Calculated properties

Formula, Space group, Theory, Cell volume V (hexagonal axes) [Å³], Number of atoms in the cell
rhombohedral ordered SrGa0.5Al0.5, R3m, r²SCAN+D3(BJ), 417.4, 12